{"formula": "cubic HgSrKSb", "sg": "F-43m", "xc": "r2SCAN+rVV10", "cell volume per atom [A^3/atom]": 32.4}